Simulation summary

barium strontium arsenide Ba2SrAs2 [P-3m1] by r2SCAN+rVV10 → unit cell volume 179.8 Å³, number of atoms in the cell 5
Ag5Te2Se [C2/c] by PET-OMAD-S (machine-learned potential) → unit cell volume (32 atoms) 798.9 Å³
Co4As11Te [Cm] by DFT (r2SCAN) → unit cell volume (Z = 2) 572.5 Å³
barium lead titanium oxide Ba4PbTi5O15 [P4/mmm] by DFT (PBE) → unit cell volume 321.4 Å³, number of formula units Z 1, volume per atom 12.86 Å³
KHg2-type Al2Sr by DFT (PBEsol) → unit cell volume 292.4 Å³, number of formula units Z 4
B1 AgBr by DFT (PBEsol) → unit cell volume 182.6 Å³, number of atoms in the cell 8
Fe-Ir compound FeIr [Pm-3m] by DFT (r2SCAN) → unit cell volume 26.74 Å³, number of formula units Z 1
lanthanum copper tin oxide La2CuSnO6 [P21/c] by r2SCAN+rVV10 → unit cell volume (Z = 2) 259.4 Å³
RbTl2IrBr8 [P2/m] by r2SCAN+rVV10 → unit cell volume (12 atoms) 378.8 Å³, volume per atom 31.57 Å³
lithium silver copper arsenide Li4AgCuAs2 [R3m] by DFT (PBE) → unit cell volume (hexagonal axes, Z = 3) 352.1 Å³, volume per atom 14.67 Å³
Co-Rh-Pt compound CoRh2Pt [I-4m2] by SevenNet-0 (machine-learned potential) → unit cell volume (Z = 2) 110.6 Å³
ScPdCu2Ni2 [Imm2] by DFT (PBEsol) → unit cell volume 153.3 Å³, number of formula units Z 2
iridium germanide IrGe2 [Fm-3m] by hybrid DFT (HSE06) → unit cell volume 206.8 Å³, number of formula units Z 4
tungsten selenide WSe2 [P-6m2] by r2SCAN+D3(BJ) → unit cell volume 190.3 Å³, number of formula units Z 3, volume per atom 21.15 Å³
hexagonal Laves phase Os2La by BLYP → unit cell volume 245.2 Å³, number of formula units Z 4
Ti-Al-Sn compound TiAlSn [P4/nmm] by DFT (r2SCAN) → unit cell volume (Z = 2) 116.2 Å³, volume per atom 19.37 Å³